Simulation summary

formula & space group & theory & result \\
\hline
Cd2SeTe & Cm & MACE-MPA-0 (machine-learned potential) & volume of the unit cell 536.0 Å³; number of formula units Z 4 \\
TmNiSn & No. 62 & r2SCAN & cell volume V (Z = 4) 233.6 Å³; volume per atom 19.47 Å³ \\